Calculated properties

We ran r2SCAN on Ga2Al2As3P (R3m) and found that its volume of the conventional unit cell (hexagonal axes) is 532.6 Å³ and its number of formula units Z is 3.

When AgAl4Si (P4/mmm) is calculated with PET-OMat-S (machine-learned potential), the volume of the conventional unit cell (6 atoms) is 110.9 Å³.

When MnFe2GeO6 (R3) is calculated with r2SCAN+U, the volume of the conventional unit cell (hexagonal axes, 30 atoms) is 306.0 Å³.

When La2Ag2O5 (C2/m) is calculated with r2SCAN, the volume of the conventional unit cell (Z = 2) is 273.6 Å³ and the volume per atom is 15.20 Å³.

When CdZnTe2 (I-42d) is calculated with r2SCAN, the volume of the conventional unit cell is 507.4 Å³, the number of formula units Z is 4 and the volume per atom is 31.71 Å³.

We ran r2SCAN on CaPt2AlSn (P4/nmm) and found that its volume of the conventional unit cell (10 atoms) is 202.4 Å³.

When SnSbSe2 (P21/m) is calculated with PBEsol, the volume of the conventional unit cell (8 atoms) is 212.1 Å³.

We ran r2SCAN on TiV2BC2 (Cmcm) and found that its volume of the conventional unit cell is 226.3 Å³ and its number of formula units Z is 4.

We ran LDA on CaSnO3 (R3c) and found that its volume of the conventional unit cell (hexagonal axes, Z = 6) is 376.4 Å³ and its volume per atom is 12.55 Å³.

We ran r2SCAN on RbLi2Bi (R-3m) and found that its volume of the conventional unit cell (hexagonal axes) is 380.2 Å³ and its number of atoms in the cell is 12.

We ran PBEsol on LaBiO2Te (I4mm) and found that its volume of the conventional unit cell is 206.3 Å³ and its number of formula units Z is 2.

When L10 CoNi is calculated with r2SCAN, the volume of the conventional unit cell (Z = 1) is 21.26 Å³.

When Mg4RhZn (I4/mcm) is calculated with r2SCAN, the volume of the conventional unit cell (24 atoms) is 457.4 Å³.

We ran r2SCAN+rVV10 on In2Te3 (Cc) and found that its volume of the conventional unit cell (20 atoms) is 718.8 Å³.

When SrMg2Al2 (I4/mmm) is calculated with r2SCAN, the volume of the conventional unit cell (10 atoms) is 257.7 Å³.

When Mg3Rh4Al (R-3m) is calculated with r2SCAN, the volume of the conventional unit cell (hexagonal axes, Z = 3) is 342.2 Å³.

We ran PET-OMAD-S (machine-learned potential) on Ni4B3 (C2/c) and found that its volume of the conventional unit cell (Z = 4) is 231.2 Å³.

When InGaAlN3 (P3m1) is calculated with PBEsol, the volume of the conventional unit cell is 74.32 Å³ and the number of formula units Z is 1.

When LaNbO4 (P21) is calculated with PBEsol, the volume of the conventional unit cell is 155.3 Å³ and the number of formula units Z is 2.

When NiSi (Pmmn) is calculated with r2SCAN, the volume of the conventional unit cell (Z = 2) is 45.28 Å³ and the volume per atom is 11.32 Å³.

When Si4As7N (R3) is calculated with HSE06, the volume of the conventional unit cell (hexagonal axes) is 600.2 Å³ and the number of atoms in the cell is 36.

We ran r2SCAN on La2Pd17 (R-3m) and found that its volume of the conventional unit cell (hexagonal axes, 57 atoms) is 974.7 Å³.

We ran r2SCAN on Fe2Co5 (I4/mmm) (remark: doubtful) and found that its volume of the conventional unit cell (Z = 2) is 155.5 Å³.

When TiVO4 (Cmmm) is calculated with PET-OMat-S (machine-learned potential), the volume of the conventional unit cell is 126.1 Å³ and the number of atoms in the cell is 12.